amorphous Zr54Cu46; r2SCAN (remark: a learned potential made the glass); states at Fermi level 0.83 per eV per atom; bare Sommerfeld coefficient 2.4 ×10⁻⁴ k_B/K per atom
Ca2LaRh [Cmcm]; r2SCAN; energy above hull 0.0 meV/atom; cohesive energy 3.79 eV/atom; states at Fermi level 0.49 per eV per atom; unenhanced Sommerfeld coefficient 4.64 mJ/(mol K²); density 4.18 g/cm³
Sc3NiGa3Ge2 [P-62m]; r2SCAN; energy above hull 0.0 meV/atom; cohesive energy 4.39 eV/atom; states at Fermi level 0.48 per eV per atom; unenhanced Sommerfeld coefficient 10.17 mJ/(mol K²); density 6.03 g/cm³
TaNb2Se4S2 [Cm]; r2SCAN+rVV10; energy above hull 13 meV/atom; cohesive energy 5.38 eV/atom; states at Fermi level 0.19 per eV per atom; unenhanced Sommerfeld coefficient 4.05 mJ/(mol K²); density 6.40 g/cm³; formation energy with spin-orbit coupling -1.058 eV/atom
CrCo2 [Cmcm]; r2SCAN; energy above hull 212 meV/atom; cohesive energy 4.10 eV/atom; states at Fermi level 0.83 per eV per atom; unenhanced Sommerfeld coefficient 5.85 mJ/(mol K²); density 8.14 g/cm³
Sc2Cr2CSi2 [C2/m], under 16 GPa; PBEsol+DMFT; electronic heat capacity coefficient γ 7.126 mJ/(mol K²)
Ta3NbFe8 [R3m]; r2SCAN; energy above hull 4 meV/atom; cohesive energy 5.70 eV/atom; states at Fermi level 0.99 per eV per atom; unenhanced Sommerfeld coefficient 28.1 mJ/(mol K²); density 11.11 g/cm³; formation energy with spin-orbit coupling -0.070 eV/atom
Cd4S3O [Cm]; PBEsol; mean linear thermal expansion coefficient at 300 K 2.254 10⁻⁶/K; mean Grüneisen parameter at 300 K 0.258; heat capacity at constant pressure at 300 K 182.80 J/(mol K); entropy at 298.15 K 283.60 J/(mol K)
Sc5TiZn4 [P4/mmm]; r2SCAN; energy above hull 32 meV/atom; cohesive energy 3.37 eV/atom; states at Fermi level 0.69 per eV per atom; unenhanced Sommerfeld coefficient 16.3 mJ/(mol K²); density 4.65 g/cm³
RhCu [Pmmn]; r2SCAN; energy above hull 62 meV/atom; cohesive energy 4.61 eV/atom; states at Fermi level 1.03 per eV per atom; unenhanced Sommerfeld coefficient 4.86 mJ/(mol K²); density 10.77 g/cm³
La2Rh3CuAl4 [P-4m2]; r2SCAN; energy above hull 79 meV/atom; cohesive energy 5.01 eV/atom; states at Fermi level 0.68 per eV per atom; unenhanced Sommerfeld coefficient 15.9 mJ/(mol K²); density 6.67 g/cm³
AgPuRuO6 [C2/c]; r2SCAN; energy above hull 62 meV/atom; cohesive energy 4.86 eV/atom; states at Fermi level 0.09 per eV per atom; unenhanced Sommerfeld coefficient 1.80 mJ/(mol K²); density 7.61 g/cm³; formation energy with spin-orbit coupling -1.618 eV/atom
V6RhCu [Pm-3]; a learned potential, harmonic, at constant volume, without any electrons' part, on a structure that the potential relaxed and DFT didn't; harmonic heat capacity at 298 K by a learned potential 183.2 J/(mol K)
L12 TiCo3 [Pm-3m], uniaxial strain ε = -0.75% along [111]; PBEsol+DMFT; electronic heat capacity coefficient γ 21.360 mJ/(mol K²)
LiNiPO4 [Pnma]; r2SCAN+U, quasi-harmonic to first order, at constant pressure, with the electrons' part, if any; heat capacity at constant pressure at 300 K by r2SCAN+U 120.4 J/(mol K)
Pd2Au3Zn [P-1]; r2SCAN; energy above hull 55 meV/atom; cohesive energy 3.54 eV/atom; states at Fermi level 0.33 per eV per atom; unenhanced Sommerfeld coefficient 4.62 mJ/(mol K²); density 15.02 g/cm³; formation energy with spin-orbit coupling -0.222 eV/atom